| formula | symmetry | functional | result |
|---|---|---|---|
| zinc-blende GaP | F-43m, #216 | r²SCAN | volume of the unit cell (Z = 4) 161.8 Å³; volume per atom 20.22 Å³ |
| beta-Li3Sb | - | r²SCAN | cell volume (16 atoms) 278.6 Å³; volume per atom 17.42 Å³ |